DFT results

In2SeS (#160) by vdW-DF-cx -> cell volume (hexagonal axes) 329.6 Å³, number of atoms in the cell 12
MgNiAl6V6O24(AsO4)2 (#146) by r²SCAN+rVV10 -> cell volume (hexagonal axes) 1679 Å³, number of atoms in the cell 144, volume per atom 11.66 Å³
Hf3BN2 (#71) by GGA-PBEsol -> cell volume (12 atoms) 144.7 Å³
CGSe (#156) by r²SCAN -> cell volume (4 atoms) 88.45 Å³
BiNb2SbS4 (P-3m1) by PET-OMAD-S (machine-learned potential) -> cell volume 166.1 Å³, number of atoms in the cell 8
BaHfP2 (#12) by r²SCAN -> cell volume (Z = 2) 196.5 Å³
NbOBr2 (C2) by SevenNet-l3i5+D3(BJ) (machine-learned potential) -> cell volume 365.1 Å³, number of formula units Z 4
YPd3Al2 (#191) by GGA-PBEsol -> cell volume 102.6 Å³, number of atoms in the cell 6
wurtzite beryllium monoxide by PET-MAD-S 1.6 (machine-learned potential) -> cell volume 27.38 Å³, number of formula units Z 2
MgCaPt2Al2 (P-3m1) by LDA -> cell volume 108.2 Å³, number of formula units Z 1
Ta2CSe (#156) by r²SCAN -> cell volume (8 atoms) 129.4 Å³
Sr2AuSb (#225) by TPSS -> cell volume (16 atoms) 491.7 Å³